Computed values

Formula & Symmetry & Case & Theory & Seebeck coefficient (1e+18 cm⁻³ doping, 300 K) [μV/K] & Seebeck coefficient (1e+19 cm⁻³ doping, 300 K) [μV/K] & Seebeck coefficient (1e+20 cm⁻³ doping, 300 K) [μV/K] & Seebeck coefficient (1e+21 cm⁻³ doping, 300 K) [μV/K] \\
\hline
orthorhombic Pb₃ZrTi₂O₉ & Pmm2, #25 & free holes & r2SCAN + SOC & 493 & 298 & 125 & 31 \\